First-principles data

CsHoZnTe3 (Cmcm), Al-for-Zn substitution (AlZn), at the chemical potential limit most favorable to the defect
functional: r2SCAN+rVV10 with HSE06 band edges
formation energy with Fermi level at valence band top (charge +1): -0.88 eV
formation energy with Fermi level at valence band top (charge -1): 2.92 eV